Calculated properties

Task: estimate the r2SCAN+U+rVV10 result for KVBr3 in P63/mmc.
Answer: energy above hull 19 meV/atom and density 3.79 g/cm³

Q: What does r2SCAN+rVV10 give for Ti2PtTe6 in P-31m, #162?
A: The wavelength (dip in reflectance) is 630 nm and the reflectance (dip in reflectance) is 39 %.

Q: What does DFT (r2SCAN) give for Pd2RhSc5 in Pbam, #55?
A: The states at the Fermi level per eV per atom of its element (Sc 3d) is 0.68, the states at the Fermi level per eV per atom of its element (Rh 4d) is 0.16 and the states at the Fermi level per eV per atom of its element (Pd 4d) is 0.13.

Task: estimate the AMSET, without screening, in r2SCAN with spin-orbit coupling result for SrZn2Sb2 in Pnma (temperature: 300, carriers: electrons, doping: 19).
Answer: mobility of electrons at 300 K by AMSET 197 cm²/(V s), Seebeck coefficient with 10¹⁹ electrons per cm³ at 300 K by AMSET -254 μV/K and peak power factor with electrons at 300 K by AMSET 22.6 μW/(cm K²)

Q: What does DFT (r2SCAN) give for ZrPd3 in P63/mmc?
A: The volume is 16.0 Å³ per atom.

Q: What does DFT (r2SCAN) give for V3CrS6 in P-1, #2?
A: The resistivity times mean free path along worst axis is 148 ×10⁻¹⁶ Ω m².

Task: estimate the r2SCAN with HSE06 band edges result for a La substitutional on Sr in ordered Sr0.8Ca0.2O in I4/m, #87 (in the growth that favours it most) (remark: further charges may be stable).
Answer: formation energy with Fermi level at valence band top (charge +1) -4.08 eV and formation energy with Fermi level at valence band top (charge 0) 0.79 eV

Task: estimate the r2SCAN+D3(BJ) result for C7H7ClO4 in P-1 (at 0.5 GPa).
Answer: longest distance from H to its first shell of neighbours 1.082 Å and change in volume -3.481 %

Task: estimate the r2SCAN+rVV10 result for a film of Pt2Si (112) [I4/mmm] on Ca3AsN (100) [Pnma] (remark: this method failed a lab check: work of separation).
Answer: work of separation 1.81 J/m²

Q: What does r2SCAN+rVV10 give for CdPbBr4 in I4_1/a, #88?
A: The bulk modulus is 34 GPa.

Q: What does DFT (PBEsol) give for Mg2Ag4Si2SeS7 in Pm?
A: The shear modulus (Hill average) is 16.87 GPa, the Young's modulus (Hill average) is 46.30 GPa, the highest zone-centre vibration of the computed cell is 516.5 cm⁻¹, the energy of mixing from MgAg2SiSe4 and MgAg2SiS4 in the Pmn21 structure is 5.172 meV/atom, the Poisson's ratio (Hill average) is 0.373 and the longitudinal speed of sound in a polycrystal is 4.515 km/s.

Task: estimate the DFT (r2SCAN) result for LiNa2BN2 in C2/m, #12.
Answer: mean electron mass 0.52 electron masses

Task: estimate the DFT (r2SCAN) result for Al12V in Im-3, #204.
Answer: elastic constant (C11) 162 GPa, elastic constant (C12) 54.1 GPa and elastic constant (C44) 51.2 GPa

Task: estimate the DFT (r2SCAN) result for a dilute Ba impurity in FeB-type HfSi in Pnma, #62.
Answer: heat of solution of Ba on Hf's site 3.51 eV, heat of solution of Ba on Hf's site at saturation 4.57 eV and change of volume by one atom of Ba on Hf's site 20.7 Å³

Task: estimate the r2SCAN+rVV10 result for NH4C2HO4 in P2_1/c, #14.
Answer: volume 8.7 Å³ per atom

Q: What does r2SCAN+rVV10 shifted to the HSE06 gap give for C12H10Br2N2Zn in P-1?
A: The refractive index at 589 nm (at 46° from b) is 1.84, the refractive index at 589 nm (at 48° from c) is 2.00 and the refractive index at 589 nm (at 30° from a) is 2.21.

Q: What does DFT (r2SCAN) give for Hf2Ru5GeB2 in P4/mbm?
A: The reflectance (450 nm) is 49 %, the reflectance (550 nm) is 45 %, the reflectance (633 nm) is 47 % and the reflectance (650 nm) is 47 %.

Task: estimate the DFT (PBEsol) result for ordered Hf1.5Ti0.5Ru in Amm2, #38.
Answer: theoretical band gap 0.00 eV

Q: What does DFT (r2SCAN) give for VRhGe in P4/nmm?
A: The interband ε2 (0.5 eV) is 22, the interband ε2 (0.75 eV) is 19, the interband ε2 (1 eV) is 32, the interband ε2 (1.25 eV) is 42, the interband ε2 (1.5 eV) is 37 and the interband ε2 (2 eV) is 34.

Q: What does PET-OMAD-S (machine-learned potential) give for Zn3Cd2S4Te in R3m, #160?
A: The lowest optical phonon at the zone centre (negative if imaginary) is 24.07 cm⁻¹, the mean lattice thermal conductivity at 300 K is 1.971 W/(m K), the lattice thermal conductivity across the c axis at 300 K is 2.615 W/(m K), the lattice thermal conductivity along the c axis at 300 K is 0.683 W/(m K) and the mean lattice thermal conductivity at 300 K with a single isotope of each element is 2.008 W/(m K).

Task: estimate the r2SCAN+rVV10 with HSE06 band edges result for an In substitutional on Cd in stannite SnCdCu2Te4.
Answer: transition level above valence band (+1/0) 0.69 eV and transition level below conduction band (+1/0) 0.02 eV

Q: What does hybrid DFT (HSE06) give for α-CuI2O6?
A: The theoretical band gap is 3.73 eV.

Task: estimate the hybrid DFT (HSE06) result for Ga4ZnHg3Sr2 in P-4m2, #115.
Answer: volume 23.2 Å³ per atom

Task: estimate the hybrid DFT (HSE06) result for meridianiite (MgSO4·11H2O).
Answer: theoretical band gap 7.10 eV